r²SCAN run on Be1 H4 Li2 (P2₁/c) finished: electron mass 23° off the a-axis = 0.46 m_e, electron effective mass along the b axis = 0.79 m_e, electron m* at 16° relative to [101] = 1.2 m_e
r²SCAN run on YScMg6 (P4/mmm) finished: EFG Vzz (Y) = 0.44 ×10²¹ V/m², (Vxx − Vyy)/Vzz at the Y site = 0.00, EFG Vzz (Sc) = -0.72 ×10²¹ V/m², (Vxx − Vyy)/Vzz at the Sc site = 0.00, absolute value of the nuclear quadrupole coupling constant of scandium = 3.83 MHz, highest nuclear quadrupole resonance frequency of scandium = 0.822 MHz
r²SCAN run on La2 Rh2 Sr1 (C2/m) finished: ħω_p = 2.35 eV, rms Fermi velocity ⟨v_F²⟩^(1/2) = 3.15 ×10⁵ m/s, electrical resistivity times electron MFP = 30.9 ×10⁻¹⁶ Ω m², ħω_p,min = 1.84 eV, ħω_p (max) = 2.58 eV, ρλ along the most favorable axis = 26.0 ×10⁻¹⁶ Ω m²
HSE06+SOC run on Ba4 Bi3 O12 Sb1 (C2/m), mobile electrons finished: maximum power factor per unit relaxation time (PF/τ) at room temperature = 8.0 ×10¹⁰ W/(m K² s), maximum power factor per unit relaxation time (PF/τ) at 600 K = 22 ×10¹⁰ W/(m K² s), maximum power factor per unit relaxation time (PF/τ) at 900 K = 30 ×10¹⁰ W/(m K² s)
r2SCAN+rVV10 run on Bi4 Ca1 Sc1 Y2 (P2/m) finished: mean interband ε″ (800–2500 nm) = 15
r²SCAN run on La1 Ni2 Sc1 Si4 (Amm2) finished: second-order elastic constant C11 = 226 GPa, second-order elastic constant C12 = 61.6 GPa, second-order elastic constant C13 = 103 GPa, second-order elastic constant C22 = 184 GPa, second-order elastic constant C23 = 94.6 GPa, second-order elastic constant C33 = 205 GPa
HSE run on GaUCl6 (C2/m) finished: computed electronic band gap of a single layer = 2.26 eV
r²SCAN run on TbFe4B (P6/mmm) finished: shear modulus G = 88 GPa, Young modulus = 222 GPa
r2SCAN with HSE06 band edges run on Cr₃Si/CdSe(0001̄) interface (remark: this method failed a lab check: a barrier's change between two contacts on one III–V crystal; this method failed a lab check: a barrier's change between two nitrides or other such compounds on Si or Ge) finished: n-type Schottky barrier = 0.04 eV, p-type Schottky barrier = 1.37 eV
r²SCAN run on Ag1 Cu3 (Pmma) finished: real part ε1 of the complex permittivity for 633 nm light = -11, imaginary part of the dielectric function at 633 nm = 6.2
r²SCAN run on Cr1 Mn2 S2 Te1 (031) surface (Ibam) finished: surface energy σ = 0.5 J m-2
r²SCAN run on Co1 Ga4 Ni1 Y2 (Amm2) finished: shear modulus G = 48.6 GPa, Young modulus = 125 GPa, Poisson ratio (ν) = 0.29, crystallographic density Dx = 6.94 g/cm³, bulk modulus = 94.5 GPa, A^U = 0.98